As4La3P2Y3 in C2, +3% strain along [010], no Poisson relaxation by v2-sregTM → computed energy band gap 0.0 eV
AlAsO3 in Pnma by DFT-HSE06 → computed energy band gap 4.9 eV
distorted infinite-layer CaFeO2 by r²SCAN+U → computed energy band gap 2.3 eV
BeMg3S3Se in R3m by DFT-HSE06 → computed energy band gap 3.7 eV
Ba2O6UZn in Fm-3m, (001)-plane biaxial strain: +1.5% by PBEsol+SOC → computed energy band gap 1.4 eV
AuLaO2 in P63/mmc by DFT-HSE06 → computed energy band gap 3.7 eV
ordered Hg0.2Zn0.8S0.6Se0.4 in Imm2, (100) slab, 5.9 Å thick layer by HISS → computed energy band gap 3.0 eV
BrEuO in P4/nmm, +2.4% strain along [001], no Poisson relaxation by r²SCAN+D3(BJ) → computed energy band gap 0.0 eV
Fe3Li4O12Te in P2 by r²SCAN+U → computed energy band gap 0.7 eV
ordered Cs0.5Rb0.5H in P4/mmm, (110)-plane biaxial strain: +1.2% by DFT-PBEsol → computed energy band gap 2.3 eV
ordered Ge0.25Si0.75 in Cmcm, (001)-plane biaxial strain: -0.75% by DFT-HSE06 → computed energy band gap 1.0 eV
Cu2EuO8RuSr2 in P4/mmm by r²SCAN+U → computed energy band gap 0.3 eV